At the r2SCAN+D3(BJ) level, a neutral Ta-on-Hf antisite (next to 6 Te) in Hf₂TaSe₃Te₃ (P3m1) (simulation box of 36 atoms) shows a mean outward relaxation of the nearest neighbours around the defect of -0.042 Å and a maximum host-atom displacement of 0.044 Å.
According to DFT-r2SCAN, a neutral missing Ge atom (site 1 of 2) in GeSi₂ (P2/m) (simulation box of 48 atoms) has a mean outward relaxation of the nearest neighbours around the defect of -0.185 Å and a maximum host-atom displacement of 0.236 Å.
According to DFT-r2SCAN, a neutral missing Pd atom in Co₃Pd (P4/mmm) (simulation box of 32 atoms) has a mean outward relaxation of the nearest neighbours around the defect of -0.066 Å and a maximum host-atom displacement of 0.147 Å.
At the DFT-r2SCAN level, a neutral Ag-on-Al antisite (next to 4 Ag, 4 Al and 4 Mn) in Mn₂AgAl₃ (P4/mmm) (simulation box of 24 atoms) shows a mean outward relaxation of the nearest neighbours around the defect of 0.031 Å and a maximum host-atom displacement of 0.058 Å.